InN$_6$Y$_5$ [P2/m, monoclinic] was studied in B3LYP, where its cell volume equals 175.3 Å³ and its number of atoms in the cell equals 12.
Within r2SCAN+rVV10, AlLiTe$_2$ [Cc, monoclinic] is found to have a conventional cell volume (Z = 12) of 1427 Å³.
Within r2SCAN meta-GGA, NScTi$_3$ [Pm-3m, cubic] is found to have a cell volume (5 atoms) of 76.80 Å³.
Within DFT (PBEsol), NiRu$_2$Sc$_3$ [Cmmm, orthorhombic] is found to have a unit cell volume (Z = 2) of 187.7 Å³ and a volume per atom of 15.64 Å³.
Within DFT (PBEsol), LaNbO$_6$Sr$_2$ [P4/mmm, tetragonal] is found to have a unit cell volume of 158.2 Å³ and a number of atoms in the cell of 10.
Within AM05, AgBPd$_2$ [R3m, rhombohedral] is found to have a volume of the unit cell (hexagonal axes, Z = 3) of 163.0 Å³ and a volume per atom of 13.59 Å³.
Pd5Tl3 [P-3m1] was studied in r2SCAN meta-GGA, where its volume of the conventional unit cell (24 atoms) equals 426.2 Å³.
Within DFT (PBEsol), Al$_2$Y [Fd-3m, cubic] is found to have a cell volume V (Z = 8) of 476.1 Å³ and a volume per atom of 19.84 Å³.
Within SevenNet-0 (machine-learned potential), BaO$_6$P$_2$ [C2/c, monoclinic] is found to have a volume of the conventional unit cell (36 atoms) of 475.7 Å³.
GeHfTe$_4$ [Cmc2$_1$, orthorhombic] was studied in r2SCAN+D4, where its unit cell volume equals 722.4 Å³ and its number of formula units Z equals 4.
GdMgTl [P-62m, hexagonal] was studied in r2SCAN meta-GGA, where its cell volume equals 232.9 Å³, its number of atoms in the cell equals 9 and its volume per atom equals 25.88 Å³.
Within r2SCAN meta-GGA, MoNb$_2$V [Fm-3m, cubic] is found to have a unit cell volume of 259.1 Å³ and a number of atoms in the cell of 16.
Within r2SCAN+rVV10, Ag$_4$Se [P2$_1$/m, monoclinic] is found to have a unit cell volume (Z = 8) of 731.6 Å³.
1T-NbSe2 [P-3m1] was studied in HSE06+D3(BJ), where its unit cell volume (Z = 1) equals 59.82 Å³.
F$_5$InTi [Imm2, orthorhombic] was studied in SevenNet-0 (machine-learned potential), where its volume of the conventional unit cell (14 atoms) equals 278.2 Å³ and its volume per atom equals 19.87 Å³.
Within SCAN, Al$_2$CS [P-4m2, tetragonal] is found to have a cell volume (Z = 1) of 60.62 Å³.
Ru2Ni [I4/mmm] was studied in MACE-MPA-0 (machine-learned potential), where its cell volume equals 78.76 Å³ and its number of atoms in the cell equals 6.
Within DFT (PBE), MgO$_6$PbSn$_2$ [R3, rhombohedral] is found to have a cell volume V (hexagonal axes) of 400.4 Å³, a number of atoms in the cell of 30 and a volume per atom of 13.35 Å³.
Al$_3$BN$_2$P$_2$ [P-4m2, tetragonal] was studied in PET-OMAD-S+D3(BJ) (machine-learned potential), where its unit cell volume (8 atoms) equals 100.3 Å³.
Within r2SCAN meta-GGA, CsPt$_2$Sn$_3$ [P-3m1, trigonal] is found to have a volume of the conventional unit cell of 168.5 Å³ and a number of atoms in the cell of 6.
Ca2MnAg3Ge4 [C222] was studied in r2SCAN meta-GGA, where its unit cell volume equals 400.7 Å³ and its number of atoms in the cell equals 20.
SnGe5Si2 [Cmm2] was studied in HSE03, where its unit cell volume (16 atoms) equals 378.3 Å³.
Within r2SCAN+rVV10, As$_3$Ga$_3$HgSe$_2$Zn [R3m, rhombohedral] is found to have a conventional cell volume (hexagonal axes) of 707.1 Å³ and a number of formula units Z of 3.
AuBa$_2$GeSi$_2$ [Fmmm, orthorhombic] was studied in r2SCAN meta-GGA, where its unit cell volume equals 1284 Å³ and its number of atoms in the cell equals 48.
Si$_2$TiZr [Pmn2$_1$, orthorhombic] was studied in DFT (PBE), where its volume of the unit cell (8 atoms) equals 130.8 Å³ and its volume per atom equals 16.35 Å³.
Within r2SCAN meta-GGA, H$_5$K [Imm2, orthorhombic] is found to have a unit-cell volume (Z = 2) of 141.2 Å³.
Within DFT (PBEsol), Ta3Au [P4/mmm] is found to have a unit cell volume of 69.70 Å³, a number of formula units Z of 1 and a volume per atom of 17.43 Å³.
Within rigid-ion Morse (force field), Ba$_2$GeO$_4$ [Ama2, orthorhombic] is found to have a volume of the unit cell (28 atoms) of 522.6 Å³.
Within HSE06 hybrid DFT, IrPt5 [C2/m] is found to have a conventional cell volume (12 atoms) of 179.5 Å³.
Within PW91, hexagonal La2O3 [P-3m1] is found to have a unit-cell volume (Z = 1) of 83.49 Å³.
Within r2SCAN meta-GGA, Nb$_2$SnTa [P4/mmm, tetragonal] is found to have a cell volume V (4 atoms) of 75.12 Å³.
Within DFT (PBEsol), K2Cd2STeSe [#8] is found to have a unit cell volume (14 atoms) of 431.5 Å³.